DFT results

PBEsol predicts that hexagonal Na3Ba3Sb2Bi (P-62m) (shear strain of +1.2% between the [11-20] and [0001] directions) has a hole mass (harmonic mean over directions) of 0.203 m_e, an energy relative to the unstrained cell of 0.366 meV/atom and a shear stress of 0.287 GPa.
r²SCAN gives hexagonal TaSn (P63/mmc) a volume of 27.3 Å³/atom.